First-principles data

rhombohedral YAuO₂ (R3̄m, #166)
functional: HSE06
remark: with spin-orbit coupling
ΔE vs. competing phases: 46 meV atom⁻¹